{"compound": "AuAgPd2", "space_group": "P2/m", "method": "PBEsol+DMFT", "electronic specific heat coefficient C_el/T [mJ/(mol K²)]": 3.336}
{"compound": "NbNi", "space_group": "P21/m", "method": "PBEsol+DMFT", "electronic specific heat coefficient C_el/T [mJ/(mol K²)]": 6.556}
{"compound": "MoTa3N2", "space_group": "P-3m1", "system": "25% unlike-species pairs, P-3m1 ordering", "method": "PBEsol+DMFT", "electronic specific heat coefficient C_el/T [mJ/(mol K²)]": 7.896}
{"compound": "α-Ti", "space_group": "P63/mmc", "method": "PBEsol+DMFT", "electronic specific heat coefficient C_el/T [mJ/(mol K²)]": 2.686, "measured": "Sommerfeld coefficient 3.32 mJ/(mol K²) (normal state, critically selected value, low-temperature calorimetry)"}
{"compound": "Zr2Ta3NbN2", "space_group": "P4mm", "system": "-0.8% biaxial strain in the (001) plane", "method": "PBEsol+DMFT", "electronic specific heat coefficient C_el/T [mJ/(mol K²)]": 10.896}
{"compound": "Pd2CaAs4", "space_group": "I4/mmm", "method": "PBEsol+DMFT", "electronic specific heat coefficient C_el/T [mJ/(mol K²)]": 2.842}
{"compound": "MoTaN2", "space_group": "P2", "method": "PBEsol+DMFT", "electronic specific heat coefficient C_el/T [mJ/(mol K²)]": 4.148}
{"compound": "Co2Rh3", "space_group": "R-3m", "method": "PBEsol+DMFT", "electronic specific heat coefficient C_el/T [mJ/(mol K²)]": 49.650}
{"compound": "Zn3Rh2IrZr3", "space_group": "P-62m", "method": "PBEsol+DMFT", "electronic specific heat coefficient C_el/T [mJ/(mol K²)]": 18.333}
{"compound": "Sn4LiNiLa2", "space_group": "Amm2", "system": "cell parameters taken from La2NiLiGe4", "method": "PBEsol+DMFT", "electronic specific heat coefficient C_el/T [mJ/(mol K²)]": 6.728}
{"compound": "MoWTi2S2Se6", "space_group": "Pmm2", "system": "+2% (010) biaxial strain", "method": "PBEsol+DMFT", "electronic specific heat coefficient C_el/T [mJ/(mol K²)]": 19.26}
{"compound": "hcp Rh", "system": "under 8 GPa pressure", "method": "PBEsol+DMFT", "electronic specific heat coefficient C_el/T [mJ/(mol K²)]": 4.458, "measured": "Rh (fcc, Fm-3m) at ambient pressure: Sommerfeld coefficient 4.7 mJ/(mol K²)"}
{"compound": "Pd3Pt2Co", "space_group": "R32", "method": "PBEsol+DMFT", "electronic specific heat coefficient C_el/T [mJ/(mol K²)]": 73.50}
{"compound": "ZnRu", "space_group": "P4/mmm", "system": "cell parameters taken from FeZn", "method": "PBEsol+DMFT", "electronic specific heat coefficient C_el/T [mJ/(mol K²)]": 7.714}
{"compound": "Sc3Ni2Zn", "space_group": "P4/mmm", "method": "PBEsol+DMFT", "electronic specific heat coefficient C_el/T [mJ/(mol K²)]": 11.238}
{"compound": "TaCo3", "space_group": "P63/mmc", "method": "PBEsol+DMFT", "electronic specific heat coefficient C_el/T [mJ/(mol K²)]": 10.560}
{"compound": "Al3TaTi2", "space_group": "Cmmm", "system": "-3.6% uniaxial deformation along [100]", "method": "PBEsol+DMFT", "electronic specific heat coefficient C_el/T [mJ/(mol K²)]": 10.992}
{"compound": "Co2NiAl", "space_group": "Fm-3m", "system": "+1.6% uniaxial strain along [111], other dimensions held", "method": "PBEsol+DMFT", "electronic specific heat coefficient C_el/T [mJ/(mol K²)]": 54.12}
{"compound": "MgZr2Rh", "space_group": "P4mm", "system": "+1.5% uniaxial strain along [110], other dimensions held", "method": "PBEsol+DMFT", "electronic specific heat coefficient C_el/T [mJ/(mol K²)]": 4.348}
{"compound": "Mn5Si", "space_group": "P-62m", "method": "PBEsol+DMFT", "electronic specific heat coefficient C_el/T [mJ/(mol K²)]": 26.016}
{"compound": "LaFeAl3", "space_group": "Pm-3m", "method": "PBEsol+DMFT", "electronic specific heat coefficient C_el/T [mJ/(mol K²)]": 3.570}
{"compound": "IrCoZr4", "space_group": "I422", "method": "PBEsol+DMFT", "electronic specific heat coefficient C_el/T [mJ/(mol K²)]": 18.708}
{"compound": "Ga2TiHf2", "space_group": "P4/mbm", "method": "PBEsol+DMFT", "electronic specific heat coefficient C_el/T [mJ/(mol K²)]": 22.955}
{"compound": "Al2Ti6O", "system": "(0001) thin film, ca. 9 Å thick, in the ordered crystal's own setting, outermost Ti sites occupied by Hf", "method": "PBEsol+DMFT", "electronic specific heat coefficient C_el/T [mJ/(mol K²)]": 21.258}